When AlCuFe2 in Pmmm, no. 47 is calculated with MACE-MPA-0 (machine-learned potential), the cell volume is 48.70 Å³ and the number of atoms in the cell is 4.
When InKS2 in R-3m, no. 166 is calculated with PBEsol, the unit cell volume (hexagonal axes) is 282.3 Å³ and the number of atoms in the cell is 12.